ferroelectric lithium metatantalate in R3c, Ta antisite on the Li site (Ta_Li) / DD-RSH-CAM / E_ZPL (hole capture, initial charge +3) 5.12 eV / average phonon energy for hole capture in charge state +3 81 meV / luminescence band maximum for radiative capture of a hole by the defect with charge +3 3.97 eV
Sr2MgTeO6 in C2/m, Te on Mg's site / r2SCAN with HSE06 band edges (remark: further charges may be stable) / zero-phonon line energy E_ZPL for capture of an electron by the defect with charge +4 2.42 eV / Franck–Condon shift for electron capture at charge +4 0.75 eV / average phonon energy for electron capture in charge state +4 72 meV / lower-bound Huang-Rhys factor for capture of an electron by the defect with charge +4 10.4 / classical barrier height Eb for radiationless electron capture at defect charge +4 0.93 eV / Eem (radiative e⁻ capture, initial charge +4) 1.67 eV
calcium chromate(VI) in I4_1/amd, Cr-site As (As_Cr) / r2SCAN with HSE06 band edges (remark: further charges may be stable) / zero-phonon line energy E_ZPL for capture of an electron by the defect with charge 0 1.81 eV / Franck–Condon shift for electron capture at charge 0 0.94 eV / average phonon energy for electron capture in charge state 0 55 meV / lower-bound Huang-Rhys factor for capture of an electron by the defect with charge 0 17.0 / classical barrier height Eb for radiationless electron capture at defect charge 0 0.20 eV / Eem (radiative e⁻ capture, initial charge 0) 0.88 eV
β-carborundum, Si-site Ni (Ni_Si) / HSE06 hybrid DFT / zero-phonon line energy E_ZPL for capture of an electron by the defect with charge 0 1.24 eV / Franck–Condon shift for electron capture at charge 0 0.27 eV / average phonon energy for electron capture in charge state 0 82 meV / lower-bound Huang-Rhys factor for capture of an electron by the defect with charge 0 3.3 / classical barrier height Eb for radiationless electron capture at defect charge 0 0.87 eV / Eem (radiative e⁻ capture, initial charge 0) 0.97 eV
yttrium cyanamide in R-3c, Y-site La (La_Y) / r2SCAN with HSE06 band edges / E_ZPL (hole capture, initial charge -2) 4.34 eV / Franck–Condon relaxation energy on hole trapping by the -2 charge state 1.37 eV / average phonon energy for hole capture in charge state -2 82 meV / classical hole capture barrier (q = -2) 1.61 eV / luminescence band maximum for radiative capture of a hole by the defect with charge -2 2.97 eV / luminescence band width at room temperature for capture of a hole by the defect with charge -2 0.82 eV
magnesium carbodiimide in R-3m, Mg-site Zn (Zn_Mg) / r2SCAN with HSE06 band edges / E_ZPL (hole capture, initial charge -1) 4.72 eV / Franck–Condon relaxation energy on hole trapping by the -1 charge state 0.64 eV / average phonon energy for hole capture in charge state -1 76 meV / lower bound on the HR factor for hole capture at charge -1 8.3 / classical hole capture barrier (q = -1) 6.56 eV / luminescence band maximum for radiative capture of a hole by the defect with charge -1 4.08 eV
2H-moly disulfide in P6_3/mmc, S-site Bi (Bi_S) / DD-RSH-CAM / zero-phonon line energy E_ZPL for capture of an electron by the defect with charge 0 1.21 eV / Franck–Condon shift for electron capture at charge 0 0.08 eV / Eem (radiative e⁻ capture, initial charge 0) 1.13 eV / emission linewidth at room temperature for electron capture by the 0 charge state 0.15 eV
double perovskite Ca2O6SbSc, vacant Ca site (Va_Ca) / r2SCAN with HSE06 band edges (remark: further charges may be stable) / zero-phonon line energy E_ZPL for capture of an electron by the defect with charge -1 4.25 eV / Franck–Condon shift for electron capture at charge -1 1.24 eV / average phonon energy for electron capture in charge state -1 57 meV / lower-bound Huang-Rhys factor for capture of an electron by the defect with charge -1 21.7 / classical barrier height Eb for radiationless electron capture at defect charge -1 1.83 eV / Eem (radiative e⁻ capture, initial charge -1) 3.01 eV
Ca4Si2O7F2 in P21/c, Si vacancy, site 4e at 0.23 0.19 0.63 / r2SCAN with HSE06 band edges / zero-phonon line energy E_ZPL for capture of an electron by the defect with charge -1 3.37 eV / Franck–Condon shift for electron capture at charge -1 2.32 eV / Eem (radiative e⁻ capture, initial charge -1) 1.05 eV / emission linewidth at room temperature for electron capture by the -1 charge state 0.94 eV
ordered Ga0.25Al0.75N in Pm, N antisite on the Ga site (N_Ga) / r2SCAN with HSE06 band edges / E_ZPL (hole capture, initial charge -1) 2.53 eV / Franck–Condon relaxation energy on hole trapping by the -1 charge state 0.65 eV / average phonon energy for hole capture in charge state -1 78 meV / classical hole capture barrier (q = -1) 1.38 eV / luminescence band maximum for radiative capture of a hole by the defect with charge -1 1.89 eV / luminescence band width at room temperature for capture of a hole by the defect with charge -1 0.56 eV
MgCdTe2 in Pmc21, interstitial Te / r2SCAN+rVV10 with HSE06 band edges (remark: further charges may be stable) / zero-phonon line energy E_ZPL for capture of an electron by the defect with charge +1 1.93 eV / Franck–Condon shift for electron capture at charge +1 0.26 eV / average phonon energy for electron capture in charge state +1 19 meV / lower-bound Huang-Rhys factor for capture of an electron by the defect with charge +1 14.0 / classical barrier height Eb for radiationless electron capture at defect charge +1 2.65 eV / Eem (radiative e⁻ capture, initial charge +1) 1.67 eV
lanthanum titanium oxide (La2TiO5) in Pnma, Ti-site Al (Al_Ti) / r2SCAN with HSE06 band edges / zero-phonon line energy E_ZPL for capture of an electron by the defect with charge 0 4.04 eV / Franck–Condon shift for electron capture at charge 0 1.47 eV / average phonon energy for electron capture in charge state 0 55 meV / lower-bound Huang-Rhys factor for capture of an electron by the defect with charge 0 26.7 / Eem (radiative e⁻ capture, initial charge 0) 2.57 eV